Ba4AgBi3O12 (Im-3m) by r²SCAN → K_0 116 GPa
orthorhombic Cu2GeTeSe2 (No. 36) by MACE-MPA-0 (machine-learned potential) → S-wave velocity of the polycrystalline material 1.841 km/s, Debye temperature from elastic constants 213.0 K
La3Ga3Ge2 (Cmcm) by r²SCAN → bare conduction-electron plasma energy E_p 2.48 eV, smallest eigenvalue of the unscreened plasma frequency tensor 2.29 eV, ħω of the lowest plasmon 13.32 eV, total solar absorptance of an opaque surface 49 %, fraction of daylight transmitted by a 10-nm-thick film 27 %, width of the photon-energy range with hyperbolic dispersion 0.00 eV
tetragonal yttrium palladium arsenide (YPdAs2) (No. 139) by r²SCAN → average Bader volume of Y 15.1 Å3, average Bader volume of Pd 17.3 Å3, average Bader volume of As 23.2 Å3